{"formula": "BaIr₂", "sg": "P6/mmm", "xc": "r²SCAN", "unscreened plasma energy of free electrons [eV]": 3.94, "least unscreened plasma energy over polarisations [eV]": 1.03, "lowest plasmon [eV]": 10.58, "sunlight absorbed by an opaque piece [%]": 54, "daylight through a 10 nm film [%]": 27, "width of hyperbolic range [eV]": 0.19}
{"formula": "Li5Si2B12", "sg": "C2", "xc": "r²SCAN", "energy of formation [eV/atom]": -0.22}
{"formula": "Cu₂O₉PbSe₃", "sg": "P1̄", "xc": "r²SCAN", "sizes of spin moments (with spin-orbit coupling, Cu) [μB]": 0.66}
{"formula": "AlIrMnTa", "sg": "F4̄3m", "xc": "r²SCAN", "highest mode slope [cm-1/GPa]": 2.3, "highest mode Gruneisen parameter": 1.81, "least Gruneisen parameter of modes from 50 cm-1": 1.73, "bulk modulus [GPa]": 253}
{"formula": "AgO₅PPu", "sg": "C2/c", "xc": "r²SCAN", "mean electron mass [m_e]": 6.60}
{"formula": "B2 AlRu", "sg": "Pm3̄m", "case": "dilute Ba solute", "xc": "r²SCAN", "remark": "it replaces Al; with a chemical potential of -1.42 eV for the replaced atom", "heat of solution from its element [eV]": 4.69}
{"formula": "UOS", "sg": "P4/nmm", "xc": "r²SCAN", "electrons per atom (filled shells, U 6d)": 1.6, "band centre from the Fermi level (filled shells, U 6d) [eV]": -4.75, "electrons per atom (filled shells, U 5f)": 2.8, "band centre from the Fermi level (filled shells, U 5f) [eV]": -1.24, "electrons per atom (filled shells, O 2p)": 4.6, "band centre from the Fermi level (filled shells, O 2p) [eV]": -5.04}
{"formula": "C₁₂H₈CuN₄O₂", "sg": "P2₁", "xc": "HSE", "calculated least direct gap [eV]": 3.34}